First-principles data

[r²SCAN] monoclinic niobium vanadium selenide Nb2VSe4 (space group C2/m, #12): shear modulus = 55.9 GPa, Young's modulus = 138 GPa, Poisson ratio = 0.23, density = 6.59 g/cm³, hydrostatic bulk modulus = 84.8 GPa, universal anisotropy index = 0.26
[HSE06 + SOC] Ca4Al6O13 (space group I-43m), electrons: highest power factor over relaxation time (300 K) = 2.9 ×10¹⁰ W/(m K² s), highest power factor over relaxation time (600 K) = 8.0 ×10¹⁰ W/(m K² s), highest power factor over relaxation time (900 K) = 14 ×10¹⁰ W/(m K² s)
[r²SCAN] Zr6ZnAl (space group P4/mmm): states at the Fermi level per eV per atom of its element (Zr 4d) = 1.02, states at the Fermi level per eV per atom of its element (Zn 3d) = 0.016, states at the Fermi level per eV per atom of its element (Al 3p) = 0.15
[r²SCAN] tetragonal Hf-Pd-Ga compound Hf2PdGa (space group P4/mmm, #123): interband ε2 (3 eV) = 14, interband ε2 (5 eV) = 9.0
[HISS+SOC] cubic Pt-Al compound Pt3Al (space group Pm-3m, #221), -0.8% biaxial strain in the (110) plane: lowest optical phonon at the zone centre (negative if imaginary) = 115.5 cm⁻¹
[r²SCAN] monoclinic Na2Al(CO3)(PO4) (space group P21/m, #11): mean Bader basin volume (Na) = 8.6 Å³, mean Bader basin volume (Al) = 3.2 Å³, mean Bader basin volume (C) = 3.4 Å³, mean Bader basin volume (P) = 2.7 Å³, mean Bader basin volume (O) = 16.1 Å³
[GGA-PBEsol] trigonal In5GaAs3Bi3 (space group P3m1, #156) (remark: without LO-TO splitting): top optical phonon = 230 cm-1
[r²SCAN with HSE06 band edges] monoclinic Cu6Zn3Sn3Se4S8 (space group Cm, #8), F substituting for S, site 4b at 0.21 0.24 0.93 (remark: further charges may be stable): transition level above valence band (+1/-1) = 0.60 eV, transition level below conduction band (+1/-1) = 0.33 eV
[GGA-PBEsol] RuPtNi4 (space group C2/m): energy of formation = 0.04 eV/atom
[r²SCAN] Pt6GaAl (space group Fm-3m), (110) surface: surface energy = 1.90 J/m2
[r²SCAN+U+rVV10] monoclinic cesium cobalt chloride CsCo2Cl7 (space group P21/m, #11): largest spin moment within a sphere = 2.92 μB, best other order less best altermagnet = -16 meV per magnetic atom
[r²SCAN with HSE06 band edges] Bi2Mo3O12 (space group P21/c), C on O's site, site 4e at 0.38 0.21 0.43: transition level above valence band (+4/+3) = 2.45 eV, transition level below conduction band (+4/+3) = 1.23 eV, transition level above valence band (0/-2) = 2.55 eV, transition level below conduction band (0/-2) = 1.14 eV
[r²SCAN] trigonal divanadium carbide (V2C) (space group P-3m1, #164): compliances at 0 K (S11 + S12) = 1.82 1/TPa, compliances at 0 K (S13) = -0.40 1/TPa, compliances at 0 K (S33) = 2.30 1/TPa
[GGA-PBEsol] tetragonal zirconium gold germanide ZrAuGe2 (space group P4/nmm, #129): volume = 17.7 Å³/atom
[r²SCAN] tetragonal Sr-Pt-Ga compound SrPt2Ga2 (space group I4/mmm, #139): states at the Fermi level per eV per atom of its element (Sr 4d) = 0.36, states at the Fermi level per eV per atom of its element (Pt 5d) = 0.30, states at the Fermi level per eV per atom of its element (Ga 4s) = 0.084, states at the Fermi level per eV per atom of its element (Ga 4p) = 0.47
[r²SCAN+rVV10] I4/mmm Ba2PbO4(110) on R-3 CaPdF6(01-12): work of separation = 0.929 J/m², shortest distance across = 2.21 Å, interface dipole = -1.20 eV